compound; space group; method; result; measured
CrCuF₅; C2/c; HSE06; "electronic permittivity 2.48; refractive index 1.57; birefringence 0.044; reflectance below the gap 0.050; electronic polarisability 6.67 Å³ per formula unit"; -
CH₃LaO₇S; P4₃; HSE06; "electronic permittivity 2.70; refractive index 1.64; birefringence 0.018; reflectance below the gap 0.059; electronic polarisability 12.2 Å³ per formula unit"; -
Cl₃Hg₂KO₃S; Cmc2₁; r2SCAN and r2SCAN+rVV10; "electronic permittivity 3.28; refractive index 1.81; birefringence 0.103; reflectance below the gap 0.083; electronic polarisability 21.7 Å³ per formula unit; highest polar longitudinal frequency 1221 cm-1"; -
MgSe₂Zn; Pmn2₁; r2SCAN and r2SCAN+rVV10; "electronic permittivity 5.19; ionic permittivity 2.72; refractive index 2.28; birefringence 0.043; reflectance below the gap 0.152; electronic polarisability 13.5 Å³ per formula unit"; -
AuCdCsTe₂; Cccm; r2SCANh; "electronic permittivity 5.42; lowest optical vibration at Γ 21 cm⁻¹; highest vibration at Γ, with the longitudinal shift 196 cm⁻¹"; -
BaF₈Mo₂; Immm; r2SCAN+U and HSE06; "electronic permittivity 2.56; ionic permittivity 4.29; refractive index 1.60; birefringence 0.111; reflectance below the gap 0.053; electronic polarisability 13.2 Å³ per formula unit"; -
GaAlCl4; Pnna; r2SCAN and r2SCAN+rVV10; "electronic permittivity 3.25; ionic permittivity 13.3; refractive index 1.80; birefringence 0.063; reflectance below the gap 0.082; electronic polarisability 16.1 Å³ per formula unit"; -
Fe2P2O7; P21/c; HSE06; "electronic permittivity 3.00; refractive index 1.73; birefringence 0.020; reflectance below the gap 0.072; electronic polarisability 11.7 Å³ per formula unit"; -
CoSi3P3; P21; r2SCAN; "electronic permittivity 16.3; ionic permittivity 3.27; refractive index 4.04; birefringence 0.111; reflectance below the gap 0.364; electronic polarisability 21.4 Å³ per formula unit"; -
AsS₂Te; P1; r2SCAN; electronic permittivity 6.13; -
Br₅KSn₂; I4/mcm; r2SCAN and r2SCAN+rVV10; "electronic permittivity 4.79; refractive index 2.19; birefringence 0.292; reflectance below the gap 0.139; electronic polarisability 32.8 Å³ per formula unit; highest polar longitudinal frequency 187 cm-1"; -
Cr3(P2O7)2; P-1; r2SCAN+U and HSE06; "electronic permittivity 3.10; ionic permittivity 3.69; refractive index 1.76; birefringence 0.037; reflectance below the gap 0.076; electronic polarisability 23.3 Å³ per formula unit"; -
AgB₂O₁₆S₄; P1̄; r2SCAN and HSE06; "electronic permittivity 2.58; ionic permittivity 2.54; refractive index 1.61; birefringence 0.207; reflectance below the gap 0.054; electronic polarisability 24.6 Å³ per formula unit"; -
Ba₅N₆Ti₂; P1̄; r2SCAN; "electronic permittivity 6.54; ionic permittivity 15.3; refractive index 2.56; birefringence 0.096; reflectance below the gap 0.192; electronic polarisability 40.5 Å³ per formula unit"; -
AgBaSb; P6̄m2; r2SCAN and r2SCAN+rVV10; "electronic permittivity 12.4; ionic permittivity 6.76; refractive index 3.52; birefringence 0.822; reflectance below the gap 0.311; electronic polarisability 17.7 Å³ per formula unit"; -
Br₂H₁₂Sr₇; P6̄; HSE06; "electronic permittivity 3.75; refractive index 1.94; birefringence 0.018; reflectance below the gap 0.102; electronic polarisability 40.0 Å³ per formula unit"; -
YP5; P21/m; r2SCAN; "electronic permittivity 11.4; ionic permittivity 2.01; refractive index 3.37; birefringence 0.200; reflectance below the gap 0.294; electronic polarisability 22.7 Å³ per formula unit"; -
vanadium(V) oxide; P2₁/c; r2SCAN and r2SCAN+rVV10; "electronic permittivity 5.44; ionic permittivity 11.8; refractive index 2.33; birefringence 0.205; reflectance below the gap 0.160; electronic polarisability 12.2 Å³ per formula unit"; V2O5 (Pmmn): electronic permittivity 4, refractive index 2.42
O₉Sc₄V₂; P3̄c1; r2SCAN+U and HSE06; "electronic permittivity 4.42; ionic permittivity 20.7; refractive index 2.10; birefringence 0.072; reflectance below the gap 0.126; electronic polarisability 21.3 Å³ per formula unit"; -
SSe₂Zn₃; Cc; HSE06; "electronic permittivity 5.74; refractive index 2.40; birefringence 0.002; reflectance below the gap 0.169; electronic polarisability 19.0 Å³ per formula unit"; -
Be₃O₄Zn; I4̄2m; HSE06; "electronic permittivity 3.18; refractive index 1.78; birefringence 0.004; reflectance below the gap 0.079; electronic polarisability 6.36 Å³ per formula unit"; -
CaCu₂O₄; I4₁/a; HSE06; "electronic permittivity 6.44; refractive index 2.54; birefringence 0.589; reflectance below the gap 0.189; electronic polarisability 11.8 Å³ per formula unit"; -
TcH₃C₂O₂Cl₂; P1̄; r2SCAN+rVV10 and HSE06; "electronic permittivity 3.45; ionic permittivity 1.16; refractive index 1.86; birefringence 0.256; reflectance below the gap 0.090; electronic polarisability 14.4 Å³ per formula unit"; -
silicon monotelluride; Cmc2₁; r2SCAN; electronic permittivity 10.67; -
HgO₂Sr; R3̄m; HSE06; "electronic permittivity 3.34; refractive index 1.83; birefringence 0.261; reflectance below the gap 0.086; electronic polarisability 8.46 Å³ per formula unit"; -
O₉Sr₄V₂; P3̄c1; HSE06; "electronic permittivity 3.98; refractive index 1.99; birefringence 0.031; reflectance below the gap 0.110; electronic polarisability 25.3 Å³ per formula unit"; -
CuKO; I4/mmm; HSE06; "electronic permittivity 3.22; refractive index 1.80; birefringence 0.146; reflectance below the gap 0.081; electronic polarisability 5.96 Å³ per formula unit"; -
Ga₂GeNiO₆; C2/c; r2SCAN+U and HSE06; "electronic permittivity 3.74; ionic permittivity 6.21; refractive index 1.93; birefringence 0.044; reflectance below the gap 0.101; electronic polarisability 11.8 Å³ per formula unit"; -
EuLiPS₄; I4₁/acd; r2SCAN and HSE06; "electronic permittivity 4.14; ionic permittivity 2.89; refractive index 2.04; birefringence 0.023; reflectance below the gap 0.116; electronic polarisability 19.9 Å³ per formula unit"; -
CuTaF6; R-3; r2SCAN; "electronic permittivity 3.89; ionic permittivity 4.23; refractive index 1.97; birefringence 0.108; reflectance below the gap 0.107; electronic polarisability 13.1 Å³ per formula unit"; -
O₉Sn₂Sr₃V; C2/m; HSE06; "electronic permittivity 4.18; refractive index 2.04; birefringence 0.061; reflectance below the gap 0.118; electronic polarisability 23.5 Å³ per formula unit"; -
scheelite-type ScVO4; I41/a; HSE06; "electronic permittivity 5.04; refractive index 2.25; birefringence 0.142; reflectance below the gap 0.147; electronic polarisability 8.56 Å³ per formula unit"; -